First-principles data

PET-OMAD-S (machine-learned potential) gives rhombohedral ordered PbS₀.₈Se₀.₂ in R3̄m, No. 166 a lowest Γ-point phonon frequency excluding acoustic modes (imaginary reported as negative) of 30.87 cm-1.